DFT results

Co2Ag2Cu (space group R3m)
functional: PBEsol+DMFT
Sommerfeld coefficient γ: 133.05 mJ/(mol K²)

Co4PtNi4 (space group I4/mmm), -1.2% uniaxial strain along [100]
functional: PBEsol+DMFT
Sommerfeld coefficient γ: 209.70 mJ/(mol K²)

SrRu₂P₂ (space group I4/mmm, no. 139)
functional: PBEsol+DMFT
Sommerfeld coefficient γ: 4.060 mJ/(mol K²)

CoB (cobalt monoboride) (space group Pnma, no. 62)
functional: PBEsol+DMFT
Sommerfeld coefficient γ: 0.610 mJ/(mol K²)
observed: Sommerfeld coefficient 0.66 mJ/(mol K²)

WCo (space group P4/mmm, no. 123)
functional: PBEsol+DMFT
Sommerfeld coefficient γ: 3.134 mJ/(mol K²)

Fe₃CoMn₂ (space group P4/mmm, no. 123), at 10 GPa
functional: PBEsol+DMFT
Sommerfeld coefficient γ: 36.030 mJ/(mol K²)

V4SnN2O (space group P-6m2)
functional: PBEsol+DMFT
Sommerfeld coefficient γ: 28.184 mJ/(mol K²)

Hf₄Ru₃Co (space group Pmmm, no. 47), +0.5% equibiaxial strain in (001)
functional: PBEsol+DMFT
Sommerfeld coefficient γ: 16.376 mJ/(mol K²)